DFT results

When GeInSbSe4 (space group I-4m2, tetragonal) is calculated with DFT (PBEsol), the unit-cell volume is 345.8 Å³ and the number of formula units Z is 2. We ran rev-vdW-DF2 on NbWMoSe6 (niobium tungsten molybdenum selenide) (space group P3m1, trigonal) and found that its unit-cell volume is 192.3 Å³, its number of atoms in the cell is 9 and its volume per atom is 21.37 Å³. We ran r2SCAN meta-GGA on Sc5Ga2Te (scandium gallium telluride) (space group I4/mcm, tetragonal) and found that its unit-cell volume (Z = 4) is 688.0 Å³. We ran DFT-LDA on RaZrO3 (space group Pm-3m) and found that its unit-cell volume is 73.64 Å³, its number of formula units Z is 1 and its volume per atom is 14.73 Å³. We ran SCAN on normal spinel magnesium aluminium oxide and found that its unit-cell volume is 524.2 Å³ and its number of atoms in the cell is 56. We ran AM05 on Mg2SeTe (space group R3m, rhombohedral) and found that its unit-cell volume (hexagonal axes, 12 atoms) is 366.7 Å³. We ran PET-OMAD-S (machine-learned potential) on SrCaSnGeSe4 (space group P-1, triclinic) and found that its unit-cell volume is 633.7 Å³, its number of formula units Z is 3 and its volume per atom is 26.40 Å³. When In2AlNSb2 (space group I-4m2) is calculated with PET-OMAD-S (machine-learned potential), the unit-cell volume is 302.8 Å³ and the number of formula units Z is 2. We ran r2SCAN meta-GGA on cubic tripotassium antimonide (space group Fm-3m, cubic) and found that its unit-cell volume (Z = 4) is 605.2 Å³. When the Mo-Cr-Ir compound MoCrIr6 (space group P4/mmm, tetragonal) is calculated with DFT (PBEsol), the unit-cell volume is 111.4 Å³ and the number of formula units Z is 1. We ran DFT (PBEsol) on the Y-Ta-Co compound Y2TaCo2 (space group Immm, orthorhombic) and found that its unit-cell volume is 185.9 Å³ and its number of formula units Z is 2. When CeZr3O8 (space group I-42m) is calculated with r2SCAN meta-GGA, the unit-cell volume is 284.9 Å³ and the number of formula units Z is 2. We ran r2SCAN+rVV10 on nickel(II) hexacyanoplatinate(IV) (space group Fm-3m, cubic) and found that its unit-cell volume (Z = 4) is 1118 Å³. We ran DFT (PBEsol) on wurtzite SiGe (space group P6_3mc, hexagonal) and found that its unit-cell volume is 84.91 Å³, its number of atoms in the cell is 4 and its volume per atom is 21.23 Å³. When AgZn2GaS4 (silver zinc gallium sulfide) (space group I-42m, tetragonal) is calculated with HSE06 hybrid DFT, the unit-cell volume is 333.1 Å³ and the number of atoms in the cell is 16. We ran PET-OMat-S (machine-learned potential) on ZrMn2 Laves phase and found that its unit-cell volume (Z = 4) is 172.4 Å³ and its volume per atom is 14.36 Å³. When Zn2SeTe (space group R3m, rhombohedral) is calculated with DFT (PBEsol), the unit-cell volume (hexagonal axes) is 301.8 Å³, the number of formula units Z is 3 and the volume per atom is 25.15 Å³. When InSb5Te9 (space group P3m1, trigonal) is calculated with r2SCAN+D3(BJ), the unit-cell volume is 487.5 Å³ and the number of formula units Z is 1. When Y3RhSi3 (yttrium rhodium silicide) (space group C2/m, monoclinic) is calculated with r2SCAN meta-GGA, the unit-cell volume (28 atoms) is 566.7 Å³. We ran rev-vdW-DF2 on AlSiSe (space group C2/m, monoclinic) and found that its unit-cell volume is 282.9 Å³ and its number of formula units Z is 4. When Sr2PdPtP2 (space group Pc) is calculated with r2SCAN meta-GGA, the unit-cell volume is 258.7 Å³ and the number of formula units Z is 2. When cinnabar-type mercury(II) selenide is calculated with rev-vdW-DF2, the unit-cell volume (6 atoms) is 158.8 Å³. We ran DFT (PBEsol) on Na2Pt (space group P63/mmc) and found that its unit-cell volume is 122.9 Å³ and its number of formula units Z is 2. We ran HSE06+D3 on the Na-Li-Sr-Bi compound Na2Li2SrBi2 (space group R-3m, rhombohedral) and found that its unit-cell volume (hexagonal axes, 21 atoms) is 535.9 Å³. When CsRbMoO4 (cesium rubidium molybdenum oxide) (space group P-3m1, trigonal) is calculated with r2SCAN meta-GGA, the unit-cell volume is 305.6 Å³, the number of atoms in the cell is 14 and the volume per atom is 21.83 Å³. When Li2IBr (space group P4mm, tetragonal) is calculated with r2SCAN+D4, the unit-cell volume is 108.2 Å³, the number of formula units Z is 1 and the volume per atom is 27.05 Å³. When PtAsCu6 (space group Fm-3m) is calculated with PET-OMat-S (machine-learned potential), the unit-cell volume is 416.5 Å³ and the number of formula units Z is 4. When SrV2F6 (strontium vanadium fluoride) (space group P-31m, trigonal) is calculated with r2SCAN meta-GGA, the unit-cell volume (9 atoms) is 132.3 Å³. When P4SeS (space group P-1, triclinic) is calculated with HSE06+D3(BJ), the unit-cell volume (12 atoms) is 252.4 Å³ and the volume per atom is 21.03 Å³. When the Tm-Ni-Pd compound Tm5Ni2Pd (space group I4/mcm, tetragonal) is calculated with r2SCAN meta-GGA, the unit-cell volume (Z = 4) is 694.7 Å³ and the volume per atom is 21.71 Å³. We ran r2SCAN+D3(BJ) on NbSeTe (space group R3m, rhombohedral) and found that its unit-cell volume (hexagonal axes, 9 atoms) is 219.8 Å³ and its volume per atom is 24.42 Å³. We ran GAM on Ca6SbP5 (space group P31m, trigonal) and found that its unit-cell volume is 310.5 Å³ and its number of formula units Z is 1.